Calculated properties

## RbNa2P (Pmmn), (111) surface
r2SCAN+rVV10 results
specific surface energy: 0.38 J/m^2

## carbon disulphide (Cmce), pressurized to 3 GPa
rVV10 results
hole eff. mass (directional harmonic avg.): 0.755 m_0

## Ca6In5 (Immm)
r2SCAN results
Ca 3d contribution to N(E_F) in states per eV per Ca atom: 0.34
In 5s contribution to N(E_F) in states per eV per In atom: 0.046
In 5p contribution to N(E_F) in states per eV per In atom: 0.63

## RbSmO2 (R-3m), O-site C
r2SCAN with HSE06 band edges results
remark: further charges may be stable; 4f levels left out
transition level (+4/0) above E_v: 2.29 eV
transition level (+4/0) below E_c: 2.64 eV
acceptor ionization energy (0/-1): 3.31 eV
acceptor level (0/-1) below E_c: 1.61 eV
double acceptor level (-1/-2) above E_v: 3.96 eV
double acceptor level (-1/-2) below E_c: 0.97 eV

## TiAg3 (P4/nmm)
r2SCAN results
G: 36.0 GPa
modulus of elasticity in tension: 97.3 GPa
Poisson's ratio ν: 0.35
crystallographic density D_x: 8.96 g/cc
K: 108 GPa
elastic anisotropy (universal index): 1.1

## X2-erbium oxyorthosilicate
r2SCAN results
remark: 4f levels left out
E_above_hull: 0.0 meV per atom
crystallographic density D_x: 7.08 g/cc
lab value: density 6.8 g/cm³

## CaLaMg2Au4 (P4/mmm)
r2SCAN results
hyperbolic bandwidth: 0.00 eV
avg. Im ε_inter for λ from 800 to 2500 nm: 32

## InGeS3 (C2/m)
r2SCAN+D3(BJ) results
remark: doubtful
hole eff. mass (directional harmonic avg.): 0.842 m_0

## Fm-3m Ag(111) on R3m GeTe(11-20)
r2SCAN+rVV10 results
shortest distance across the interface: 2.58 Å
interface dipole: 0.0330 eV

## Ge2Bi2Te5, 2D slab
PBEsol results
ionization potential: 5.02 eV

## C17H16O4S (Cc)
r2SCAN+rVV10 results
mean atomic volume: 9.7 Å3/atom

## La2Cu2Te (R-3m), (01-15) facet
r2SCAN results
specific surface energy: 0.72 J/m^2

## KCuPuS3 (Cmcm)
r2SCAN results
K-site V_zz: -0.55 ×10²¹ V/m²
K-site field-gradient asymmetry parameter: 0.16
magnitude of e²qQ/h at the K site: 0.797 MHz
highest nuclear quadrupole resonance frequency of potassium: 0.400 MHz
Cu-site V_zz: -0.71 ×10²¹ V/m²
Cu-site field-gradient asymmetry parameter: 0.67

## Sc4Se5S (C2/m)
r2SCAN results
44 component of the elastic stiffness tensor in Voigt notation: 30.1 GPa
55 component of the elastic stiffness tensor in Voigt notation: 24.4 GPa
66 component of the elastic stiffness tensor in Voigt notation: 35.3 GPa
15 component of the elastic stiffness tensor in Voigt notation: -2.1 GPa
25 component of the elastic stiffness tensor in Voigt notation: -3.4 GPa
35 component of the elastic stiffness tensor in Voigt notation: -6.2 GPa

## Rb3NpO4(OH)2·3H2O (C2/c)
r2SCAN shifted to the HSE06 gap with spin–orbit coupling results
n_∞: 1.65
ion-clamped dielectric constant: 2.73
refractive index at a wavelength of 589 nm: 1.68
Δn (long-wavelength limit): 0.139
birefringence at a wavelength of 589 nm: 0.150
Abbe's number: 36

## W4Pt5Cu (P4/mmm)
r2SCAN results
ε″ (interband, 3 eV): 21
ε″ (interband, 5 eV): 12